Simulation summary

* alpha-NaMnO2 (space group C2/m): r²SCAN+rVV10 unit cell volume (8 atoms) 84.64 Å³
* simple cubic Sn: AM05 unit cell volume (1 atom) 27.95 Å³